ScTi2InC (P4/mmm, tetragonal) by r²SCAN -> hull distance 32 meV atom⁻¹, E_coh 5.35 eV/atom, DOS at the Fermi level 0.49 per eV per atom, Sommerfeld constant without mass enhancement 5.75 mJ/(mol K²), density 5.46 g/cm3
VW3Cr4 (P4/mmm, tetragonal) by PBEsol+DMFT -> Sommerfeld parameter γ 12.928 mJ/(mol K²)
CaNbO2 (R-3m, rhombohedral) by PBEsol+DMFT -> Sommerfeld parameter γ 3.064 mJ/(mol K²)
La2Cu3ZnSn4 (P-4m2, tetragonal) by r²SCAN -> hull distance 0.0 meV atom⁻¹, E_coh 3.92 eV/atom, DOS at the Fermi level 0.28 per eV per atom, Sommerfeld constant without mass enhancement 6.6 mJ/(mol K²), density 7.67 g/cm3, formation energy with SOC -0.510 eV/atom
barium squarate (BaC4O4) (I4/mcm, tetragonal) by r²SCAN -> vibrational contribution to the entropy at 50 K 16.2 J/(mol K), vibrational contribution to the entropy at 100 K 51.3 J/(mol K), vibrational contribution to the entropy at 200 K 111.6 J/(mol K), vibrational contribution to the entropy at 298 K 158.4 J/(mol K), vibrational contribution to the entropy at 600 K 267.3 J/(mol K), vibrational contribution to the entropy at 1000 K 365.4 J/(mol K)
TaV2Mo (P4/mmm, tetragonal) by r²SCAN -> hull distance 110 meV atom⁻¹, E_coh 5.79 eV/atom, DOS at the Fermi level 1.17 per eV per atom, Sommerfeld constant without mass enhancement 11.08 mJ/(mol K²), density 10.48 g/cm3, formation energy with SOC -0.062 eV/atom
Sc6Mg5Zn (Cmmm, orthorhombic) by r²SCAN -> hull distance 18 meV atom⁻¹, E_coh 2.93 eV/atom, DOS at the Fermi level 0.98 per eV per atom, Sommerfeld constant without mass enhancement 27.8 mJ/(mol K²), density 2.82 g/cm3
vanadium diselenide (VSe2) (P-6m2, hexagonal), sheet, 2 layers by PBEsol+DMFT -> Sommerfeld parameter γ 14.751 mJ/(mol K²)
La3Mg3Ru2 (C2/m, monoclinic) by r²SCAN -> hull distance 45 meV atom⁻¹, E_coh 3.89 eV/atom, DOS at the Fermi level 0.82 per eV per atom, Sommerfeld constant without mass enhancement 15.44 mJ/(mol K²), density 5.56 g/cm3
amorphous (SnO2)0.74(Ga2O3)0.156(MgO)0.104 by r2SCAN+rVV10 (remark: a learned potential made the glass) -> lattice vibrational entropy at 300 K 2.31 k_B per atom, phonon zero-point energy 69.8 meV atom⁻¹
L12 TiIr3, at 8 GPa by PBEsol+DMFT -> Sommerfeld parameter γ 6.692 mJ/(mol K²)
SrPtAuAl2 (P4/nmm, tetragonal) by r²SCAN -> hull distance 41 meV atom⁻¹, E_coh 4.50 eV/atom, DOS at the Fermi level 0.51 per eV per atom, Sommerfeld constant without mass enhancement 6.00 mJ/(mol K²), density 8.63 g/cm3, formation energy with SOC -0.881 eV/atom
FrInTe (Cmcm, orthorhombic) by r2SCAN+rVV10 -> hull distance 47 meV atom⁻¹, DOS at the Fermi level 0.04 per eV per atom, Sommerfeld constant without mass enhancement 0.27 mJ/(mol K²), density 6.04 g/cm3, formation energy with SOC -0.791 eV/atom
Ba2Mg2P3 (C2/m) by r2SCAN+rVV10 -> heat capacity C_v at 50 K 46.2 J/(mol K), heat capacity C_v at 100 K 100.8 J/(mol K), heat capacity C_v at 200 K 147.0 J/(mol K), heat capacity C_v at 298 K 161.0 J/(mol K), heat capacity C_v at 600 K 170.8 J/(mol K), heat capacity C_v at 1000 K 173.6 J/(mol K)
wurtzite magnesium telluride (MgTe) (P63mc, hexagonal) by PBEsol -> softest optical mode frequency at q = 0 (negative if unstable) 36.36 1/cm, mean linear expansion coefficient α at 300 K 3.121 ppm/K, CTE perpendicular to c at 300 K 4.333 ppm/K, heat-capacity-weighted average of the mode Grüneisen parameters at 300 K 0.291, constant-pressure heat capacity at 300 K 47.02 J/(mol K), S at 298.15 K 78.26 J/(mol K); vs experimental value: standard entropy = 74.5 J/(mol K) (hexagonal, 298 K)
BaFe2(SeO3)4 (P2/c) by r2SCAN+U -> heat capacity C_v at 50 K 78 J/(mol K), heat capacity C_v at 100 K 177 J/(mol K), heat capacity C_v at 200 K 296 J/(mol K), heat capacity C_v at 298 K 363 J/(mol K), heat capacity C_v at 600 K 437 J/(mol K), heat capacity C_v at 1000 K 460 J/(mol K)